Zr4Sc2C3 [C2/m]
functional: PBEsol
volume of the unit cell (Z = 2): 303.4 Å³